Calculated properties

crystal	symmetry	case	method	remark	E_surf [J/m^2]
Zr6GeSb2	P-62m, hexagonal	(10-10) surface, 6.5 Å thick film	DFT-PBEsol	-	1.67
CaGaSn	P63/mmc, hexagonal	(10-14) surface	r²SCAN+rVV10	-	0.79
ordered PbZr0.75Ti0.25O3	R3m, rhombohedral	(10-17) surface	DFT (r2SCAN)	-	1.01
potassium trisulfide	Cmc21, orthorhombic	(010) surface, K-terminated, with K and 2 S beneath	r²SCAN+rVV10	-	0.40
Rb2TeBr4I2	I4/m, tetragonal	(101) surface, 19.1 Å thick film	hybrid DFT (HSE06)	-	0.04
NiAs-type magnesium polonide	-	(10-10) surface	r²SCAN+rVV10	-	0.52
Ti3InN	C2/m, monoclinic	(100) surface, 13.3 Å thick film	hybrid DFT (HSE06)	doubtful: it includes the strain energy of another functional's geometry	1.73
Sc3NiCu2	Cmmm, orthorhombic	(010) surface, 6.7 Å thick film	DFT (r2SCAN)	-	1.43
ZrNiAl2	Cmcm, orthorhombic	(041) surface, without spin polarization	r²SCAN+rVV10	-	2.19
IrPdZnSn	I-4m2, tetragonal	(100) surface, 10.3 Å thick film	r²SCAN+SOC	doubtful: it includes the strain energy of another functional's geometry	1.23
Mn4Co8Si3B	Pm-3m, cubic	(110) surface	DFT (r2SCAN)	-	2.30
SnGe2O6	C2/c, monoclinic	(110) surface	DFT (r2SCAN)	-	0.93
TlGeTe2	P-421m, tetragonal	(100) surface	r²SCAN+rVV10	-	0.25
OsBeSi	Pnma	(210) surface	DFT (r2SCAN)	-	2.36
TiTa2O7	C2/m, monoclinic	(001) surface	DFT (r2SCAN)	-	0.59
La4As3	I-43d, cubic	(332) surface	DFT (r2SCAN)	-	0.95